Within r2SCAN+D3(BJ), CaY$_{2}$O$_{4}$ in Fd$\bar{3}$m is found to have an ε(0) of 12.3.